Computed values

C10H12N4O5S2Zn in C2/c by r2SCAN+rVV10 => volume of the unit cell 1380 Å³, number of formula units Z 4
Pt4La2Mg3Ca in C222 by LDA => unit cell volume (Z = 2) 419.6 Å³
Ni5Pd4Fe2Mn in Pmm2 by MACE-MPA-0 (machine-learned potential) => unit cell volume (12 atoms) 156.0 Å³
Ag4MgP2 in P4_2/mnm by MACE-MPA-0 (machine-learned potential) => unit cell volume (14 atoms) 266.8 Å³
AgBa3 in P6_3/mmc by r²SCAN => unit cell volume (Z = 2) 450.6 Å³
Ru2FeBi in Fm-3m by r²SCAN => volume of the unit cell (Z = 4) 253.1 Å³, volume per atom 15.82 Å³
Si2ON2 in C2/c by r2SCAN+rVV10 => cell volume V (20 atoms) 250.8 Å³
Zr3HfSc4N8 in R-3m by r²SCAN => unit-cell volume (hexagonal axes) 559.2 Å³, number of formula units Z 3, volume per atom 11.65 Å³